MgO2Sr [P3121], partner: Ag(111), face: (0 1 2) by r²SCAN => work of adhesion to Ag(111) by r2SCAN 0.77 J/m²